Simulation summary

Crystal  Space group  Case  Method  Remark  Result
diamond cubic Si  Fd-3m  defect pair of chromium at an interstitial site and a substitutional gold impurity  DFT-HSE06  -  magnetic moment (q = +1) 2 μB; magnetic moment (q = 0) 3 μB; magnetic moment (q = -1) 4 μB
alpha-quartz SiO2  P3221  defect pair of substitutional nitrogen on the oxygen site and substitutional carbon on the silicon site  DFT-HSE06  C_Si–N_O(+2) has rearranged away from the named sites  magnetic moment (q = +2) 1 μB